Simulation summary

crystal & space group & system & experiment & theory & remark & effective mass of electrons [m0] \\
\hline
zinc-blende CdTe & F-43m & -1.5% biaxial strain in the (110) plane, other dimensions held & unstrained CdTe (F-43m): electron mass = 0.11 m_e (298 K) & DFT-PBE & - & 0.07 \\
ordered Mg0.5Zn0.5Se & R-3m & - & - & DFT-PBE & - & 0.22 \\
AlBN2 & P3m1 & - & - & RPBE & doubtful & 0.47 \\
ordered W0.5Mo0.5Te2 & Cm & 2D sheet, 1-layer & - & GLLB-SC & - & 0.43 \\
rock-salt sodium fluoride & Fm-3m & [110] axis strained uniaxially by -1% & - & DFT-PBE & - & 0.56 \\
ordered Sc0.5In0.5N & P3m1 & - & - & RPBE & - & 0.20 \\
GaAlCdS4 & I-4 & - & - & DFT (LDA) & - & 0.23 \\
delafossite silver indium oxide & R-3m & -0.5% biaxial strain parallel to (0001) & - & DFT-PBE & doubtful: the gap is so narrow that the bands may be inverted & 0.27 \\
B1 silver chloride & - & pressure: 2 GPa & AgCl (Fm-3m) at ambient pressure: electron mass = 0.43 m_e (polaron) & DFT-PBEsol & - & 0.25 \\
rock-salt strontium sulfide & - & +4.5% shear deformation between [001] and [110] & - & DFT-PBEsol & doubtful & 0.40 \\
orthorhombic iron disulfide & - & pressure: 5 GPa & - & GLLB-SC & doubtful & 1.59 \\
wolframite InTaO4 & P2/c & on the lattice of YTaO4 & - & DFT-PBEsol & doubtful & 0.69 \\